Computed values

1. LaPd4Au2 (I4/mmm): r2SCAN real part ε_1 of the complex permittivity for 633 nm light -2.0, imaginary part of the relative permittivity at 633 nm 19